Within r2SCAN, InCo2Nb2 [Cmmm] is found to have a volume of the conventional unit cell of 160.4 Å³ and a number of atoms in the cell of 10.
LiNaCO3 [C2/m] was studied in MACE-MPA-0+D3(BJ) (machine-learned potential), where its volume of the conventional unit cell equals 260.0 Å³, its number of formula units Z equals 4 and its volume per atom equals 10.83 Å³.
Within r2SCAN, Rh3La [R-3m] is found to have a volume of the conventional unit cell (hexagonal axes) of 650.9 Å³ and a number of formula units Z of 9.
SnMnBaSb [Cmcm] was studied in r2SCAN, where its volume of the conventional unit cell (16 atoms) equals 483.0 Å³.
Within r2SCAN0, B20 RuGe [P213] is found to have a volume of the conventional unit cell (Z = 4) of 111.0 Å³.
Within r2SCAN+rVV10, BiPdTe [P213] is found to have a volume of the conventional unit cell (Z = 4) of 300.2 Å³.
Co5Si [P4/mmm] was studied in r2SCAN, where its volume of the conventional unit cell equals 64.15 Å³, its number of formula units Z equals 1 and its volume per atom equals 10.69 Å³.
Within r2SCAN, Co2TaP2 [P-3m1] is found to have a volume of the conventional unit cell of 64.79 Å³ and a number of atoms in the cell of 5.
GePb2C2Sn [I-4m2] was studied in HSE06, where its volume of the conventional unit cell (12 atoms) equals 262.8 Å³.
Within r2SCAN, beta-MoGe2 [I4/mmm] is found to have a volume of the conventional unit cell (6 atoms) of 90.24 Å³.
HgTl2Br4 [P21] was studied in r2SCAN+rVV10, where its volume of the conventional unit cell equals 473.2 Å³ and its number of formula units Z equals 2.
Within LAK, NdB4 [P4/mbm] is found to have a volume of the conventional unit cell (Z = 4) of 218.6 Å³.